DFT (r2SCAN) gives MoHfSi [Pnma] an isochoric heat capacity (50 K) of 14.1 J/(mol K), an isochoric heat capacity (100 K) of 36.6 J/(mol K), an isochoric heat capacity (200 K) of 58.8 J/(mol K), an isochoric heat capacity (298 K) of 66.6 J/(mol K), an isochoric heat capacity (600 K) of 72.6 J/(mol K) and an isochoric heat capacity (1000 K) of 74.1 J/(mol K).
r2SCAN+rVV10 predicts that Rb2U2TiSe6 [C2/m] has an energy above hull of 25 meV/atom, a cohesive energy of 4.70 eV/atom, a states at Fermi level of 0.24 per eV per atom, an unenhanced Sommerfeld coefficient of 6.3 mJ/(mol K²), a density of 5.61 g/cm³ and a formation energy with spin-orbit coupling of -1.529 eV/atom.
DFT (PBEsol) predicts that ordered Sn0.125Si0.875 [Cmm2] has a lowest optical phonon at the zone centre (negative if imaginary) of 75.15 cm⁻¹, a mean linear thermal expansion coefficient at 300 K of 2.135 10⁻⁶/K, a mean Grüneisen parameter at 300 K of 0.325, a heat capacity at constant pressure at 300 K of 20.80 J/(mol K) and an entropy at 298.15 K of 23.40 J/(mol K).
DFT (PBEsol) gives InAgMg [F-43m] a lowest optical phonon at the zone centre (negative if imaginary) of 134.1 cm⁻¹, a mean linear thermal expansion coefficient at 300 K of 17.09 10⁻⁶/K, a mean Grüneisen parameter at 300 K of 1.686, a heat capacity at constant pressure at 300 K of 74.82 J/(mol K) and an entropy at 298.15 K of 121.11 J/(mol K).
r2SCAN+U gives VSe2O6 [P2_1/c] an isochoric heat capacity (50 K) of 30.6 J/(mol K), an isochoric heat capacity (100 K) of 71.1 J/(mol K), an isochoric heat capacity (200 K) of 129.6 J/(mol K), an isochoric heat capacity (298 K) of 164.7 J/(mol K), an isochoric heat capacity (600 K) of 205.2 J/(mol K) and an isochoric heat capacity (1000 K) of 216.9 J/(mol K).
DFT (r2SCAN) predicts that Ni4MnLa [Cmmm] has an energy above hull of 19 meV/atom, a cohesive energy of 4.55 eV/atom, a states at Fermi level of 0.63 per eV per atom, an unenhanced Sommerfeld coefficient of 8.82 mJ/(mol K²) and a density of 8.03 g/cm³.
DFT (r2SCAN) gives Pt5Pd7 [C2/m] an energy above hull of 56 meV/atom, a cohesive energy of 4.74 eV/atom, a states at Fermi level of 1.38 per eV per atom, an unenhanced Sommerfeld coefficient of 39.0 mJ/(mol K²), a density of 15.64 g/cm³ and a formation energy with spin-orbit coupling of 0.018 eV/atom.
DFT (r2SCAN) predicts that La3Si2 [P4/mbm] has an energy above hull of 12 meV/atom, a cohesive energy of 4.93 eV/atom, a states at Fermi level of 0.80 per eV per atom, an unenhanced Sommerfeld coefficient of 9.40 mJ/(mol K²) and a density of 5.55 g/cm³. In experiments on it, the density is 5.633 g/cm³ (X-ray).